Computed values

With r²SCAN+rVV10 with HSE06 band edges, we obtain for Nd on Ba's site in BaB2Se4 (Cc) (remark: 4f levels left out) a (+1/0) charge transition level above the VBM of 2.08 eV, a (+1/0) charge transition level below the CBM of 0.84 eV, a (0/−1) charge transition level above the VBM of 2.44 eV and a (0/−1) charge transition level below the CBM of 0.48 eV. With r²SCAN with HSE06 band edges, we obtain for the H vacancy (V_H) in K4(H2P2O7)2·H2O (No. 15) (site 8f at 0.09 0.3 0.65) (remark: further charges may be stable) a (0/−1) charge transition level above the VBM of 1.84 eV and a (0/−1) charge transition level below the CBM of 5.27 eV. Calculations on interstitial O in KScO2 (R-3m) with r²SCAN with HSE06 band edges (remark: further charges may be stable) yield a (+1/0) charge transition level above the VBM of 1.06 eV, a (+1/0) charge transition level below the CBM of 4.31 eV, a (0/−2) charge transition level above the VBM of 3.31 eV and a (0/−2) charge transition level below the CBM of 2.05 eV. With r²SCAN with HSE06 band edges, we obtain for the Pt vacancy (V_Pt) in MgPdPt2O6 (No. 65) a (−2/−3) charge transition level above the VBM of 1.44 eV, a (−2/−3) charge transition level below the CBM of 0.73 eV, a (−3/−4) charge transition level above the VBM of 1.72 eV and a (−3/−4) charge transition level below the CBM of 0.45 eV. Calculations on a substitutional Fe impurity at the Hf site (Fe_Hf) in HfO2 (hafnium(IV) oxide) (No. 29) with r²SCAN with HSE06 band edges yield a (−2/−3) charge transition level above the VBM of 5.40 eV, a (−2/−3) charge transition level below the CBM of 0.69 eV, a (−3/−4) charge transition level above the VBM of 5.57 eV and a (−3/−4) charge transition level below the CBM of 0.52 eV. With DD-RSH-CAM, we obtain for the O vacancy (V_O) in BaGeSi3O9 (No. 188) (site 6k at 0.41 0.26 0.25) (remark: further charges may be stable) a (+2/0) charge transition level above the VBM of 4.32 eV and a (+2/0) charge transition level below the CBM of 4.12 eV. Calculations on Ti at an interstitial site (Ti_i) in rhombohedral diantimony tritelluride (No. 166) with HSE06 yield a (+3/+2) charge transition level above the VBM of 0.25 eV and a (+3/+2) charge transition level below the CBM of 0.20 eV. With DD-RSH-CAM, we obtain for the O vacancy (V_O) in Ga2Al2As2O9 (No. 55) (site 2c at 0 0.5 0) a (+2/0) charge transition level above the VBM of 3.37 eV, a (+2/0) charge transition level below the CBM of 2.95 eV, a (0/−1) charge transition level above the VBM of 5.49 eV, a (0/−1) charge transition level below the CBM of 0.84 eV, a (−1/−2) charge transition level above the VBM of 5.66 eV and a (−1/−2) charge transition level below the CBM of 0.66 eV.